Task: estimate the r2SCANh result for Li4AuCl5 (space group C2/m).
Answer: net magnetic moment μ 0.0 μB per atom

Task: estimate the r2SCAN result for B1 F2 Na1 Sc2 (space group P-3m1).
Answer: net magnetic moment μ 0.0 μB per atom

Task: estimate the r2SCAN+rVV10 result for Ag1 Br2 Li1 (space group R-3m).
Answer: net magnetic moment μ 0.0 μB per atom

Q: What does r2SCAN give for Ba1 Mo2 N4 (space group P6322)?
A: The net magnetic moment μ is 0.0 μB per atom.

Q: What does r2SCAN give for Cu1 Te6 Zr3 (space group P31m)?
A: The net magnetic moment μ is 0.0 μB per atom.

Q: What does r2SCAN+rVV10 give for Ba2 Nb1 S6 Ti1 (space group P-6m2)?
A: The net magnetic moment μ is 0.0 μB per atom.